MnB2O4 [I-4], double counting: following, kelvin: 600 by PBEsol+DMFT at 600 K with no U on the anions, paramagnetic => gap in the paramagnetic DMFT spectral function 4.4 eV, largest dynamically screened local magnetic moment along a single axis in the paramagnetic phase (DMFT) 4.8 Bohr magnetons, maximum DMFT instantaneous local moment √⟨m_z²⟩ 4.84 Bohr magnetons
NiMnSe2 [Pmma], double counting: following, kelvin: 600 by PBEsol+DMFT at 600 K, paramagnetic => gap in the paramagnetic DMFT spectral function 0.0 eV, largest dynamically screened local magnetic moment along a single axis in the paramagnetic phase (DMFT) 4.5 Bohr magnetons, maximum DMFT instantaneous local moment √⟨m_z²⟩ 4.58 Bohr magnetons
CoTl8O [R-3m], double counting: fixed, kelvin: 600 by PBEsol+DMFT at 600 K with a fixed double counting, paramagnetic => gap in the paramagnetic DMFT spectral function 0.0 eV, largest dynamically screened local magnetic moment along a single axis in the paramagnetic phase (DMFT) 2.7 Bohr magnetons, maximum DMFT instantaneous local moment √⟨m_z²⟩ 2.77 Bohr magnetons
Co3FeSe8 [R-3], double counting: fixed, kelvin: 600 by PBEsol+DMFT at 600 K with a fixed double counting, paramagnetic => gap in the paramagnetic DMFT spectral function 0.0 eV, mass enhancement m*/m from DFT+DMFT 2.3, coefficient of the T-linear electronic heat capacity per formula unit in DMFT 66.5 mJ/(mol K²), largest dynamically screened local magnetic moment along a single axis in the paramagnetic phase (DMFT) 0.7 Bohr magnetons, maximum DMFT instantaneous local moment √⟨m_z²⟩ 1.61 Bohr magnetons
FeBr2 (iron dibromide) [C2/m], u: 6.1, double counting: following, kelvin: 600 by PBEsol+DMFT at 600 K with U = 6.1 eV, paramagnetic => gap in the paramagnetic DMFT spectral function 3.0 eV, largest dynamically screened local magnetic moment along a single axis in the paramagnetic phase (DMFT) 3.9 Bohr magnetons, maximum DMFT instantaneous local moment √⟨m_z²⟩ 3.88 Bohr magnetons
TiVSe4 [P2/m], double counting: fixed, kelvin: 600 by PBEsol+DMFT at 600 K with a fixed double counting, paramagnetic => gap in the paramagnetic DMFT spectral function 0.0 eV, mass enhancement m*/m from DFT+DMFT 1.7, coefficient of the T-linear electronic heat capacity per formula unit in DMFT 19.5 mJ/(mol K²), largest dynamically screened local magnetic moment along a single axis in the paramagnetic phase (DMFT) 0.9 Bohr magnetons, maximum DMFT instantaneous local moment √⟨m_z²⟩ 1.99 Bohr magnetons
quadruple perovskite CaCu3Fe4O12 [Im-3], double counting: fixed, kelvin: 600 by PBEsol+DMFT at 600 K with a fixed double counting, paramagnetic => gap in the paramagnetic DMFT spectral function 0.0 eV, mass enhancement m*/m from DFT+DMFT 4.1, coefficient of the T-linear electronic heat capacity per formula unit in DMFT 144.3 mJ/(mol K²), largest dynamically screened local magnetic moment along a single axis in the paramagnetic phase (DMFT) 2.2 Bohr magnetons, maximum DMFT instantaneous local moment √⟨m_z²⟩ 2.62 Bohr magnetons
Co2NbSn [Fm-3m] by PBEsol+DMFT at 600 K with a fixed double counting, paramagnetic => gap in the paramagnetic DMFT spectral function 0.0 eV, mass enhancement m*/m from DFT+DMFT 1.9, coefficient of the T-linear electronic heat capacity per formula unit in DMFT 31.3 mJ/(mol K²), maximum DMFT instantaneous local moment √⟨m_z²⟩ 1.70 Bohr magnetons, largest dynamically screened local magnetic moment along a single axis in the paramagnetic phase (DMFT) 0.6 Bohr magnetons
LiTcO3 [R3c], double counting: following, kelvin: 600 by PBEsol+DMFT at 600 K, paramagnetic => gap in the paramagnetic DMFT spectral function 0.0 eV, mass enhancement m*/m from DFT+DMFT 1.7, coefficient of the T-linear electronic heat capacity per formula unit in DMFT 13.6 mJ/(mol K²), largest dynamically screened local magnetic moment along a single axis in the paramagnetic phase (DMFT) 0.7 Bohr magnetons, maximum DMFT instantaneous local moment √⟨m_z²⟩ 1.87 Bohr magnetons
Ti3Fe4Ge4 [Immm], double counting: fixed, kelvin: 600 by PBEsol+DMFT at 600 K with a fixed double counting, paramagnetic => gap in the paramagnetic DMFT spectral function 0.0 eV, mass enhancement m*/m from DFT+DMFT 2.6, coefficient of the T-linear electronic heat capacity per formula unit in DMFT 122.8 mJ/(mol K²), largest dynamically screened local magnetic moment along a single axis in the paramagnetic phase (DMFT) 1.1 Bohr magnetons, maximum DMFT instantaneous local moment √⟨m_z²⟩ 1.99 Bohr magnetons
NaMnF4 [C2/c], double counting: following, kelvin: 600 by PBEsol+DMFT at 600 K, paramagnetic => gap in the paramagnetic DMFT spectral function 4.0 eV, largest dynamically screened local magnetic moment along a single axis in the paramagnetic phase (DMFT) 3.9 Bohr magnetons, maximum DMFT instantaneous local moment √⟨m_z²⟩ 3.98 Bohr magnetons
cubic BaFeO3 [Pm-3m], double counting: following, kelvin: 600 by PBEsol+DMFT at 600 K, paramagnetic => gap in the paramagnetic DMFT spectral function 0.0 eV, largest dynamically screened local magnetic moment along a single axis in the paramagnetic phase (DMFT) 3.8 Bohr magnetons, maximum DMFT instantaneous local moment √⟨m_z²⟩ 3.98 Bohr magnetons